Computed values

At the r²SCAN level, Pd6CrSc in No. 123 shows a states at the Fermi level per eV per atom of its element (Sc 3d) of 0.32, a states at the Fermi level per eV per atom of its element (Cr 3d) of 1.60 and a states at the Fermi level per eV per atom of its element (Pd 4d) of 0.71.
According to r²SCAN, Y8Si3PS4 in No. 166 has a states at the Fermi level per eV per atom of its element (Y 4d) of 0.25, a states at the Fermi level per eV per atom of its element (Si 3p) of 0.17, a states at the Fermi level per eV per atom of its element (P 3p) of 0.044 and a states at the Fermi level per eV per atom of its element (S 3p) of 0.044.